{"formula": "monoclinic YSb3S6", "sg": "No. 11", "xc": "DFT-HSE06", "computed band gap [eV]": 1.56}